With r²SCAN, we obtain for monoclinic Mn2VTiAs4 (space group P2/m) a magnetic moment of 9.62 μB/formula unit.
With r2SCAN+rVV10, we obtain for monoclinic WRuO6 (space group P2_1/c) (remark: the magnetic order is undecided) a magnetic moment per formula unit of 0.00 μB.
Calculations on orthorhombic V4MgCaO10 (space group Amm2) with HSE (remark: another spin order may be lower) yield a net magnetic moment per formula unit of 4.0 μB.
With GGA-PBEsol, we obtain for HfZr3VN5 (space group I4mm) (remark: not the ground state) a net magnetic moment of 1.44 μB per formula unit.
Calculations on orthorhombic AlIrCo2 (space group Immm) with GGA-PBEsol (remark: another spin order may be lower) yield a magnetic moment of 3.36 μB/formula unit.
With HSE, we obtain for CeTh4O10 (space group I4/mmm) a total magnetic moment of 0.00 μB/formula unit.
With r²SCAN, we obtain for tetragonal In4K (space group I4/mmm) a net magnetic moment of 0.00 μB/formula unit.
With HSE, we obtain for cubic TlNp3 (space group Pm-3m) (remark: another spin order may be lower) a total spin moment of 14.39 μB/formula unit.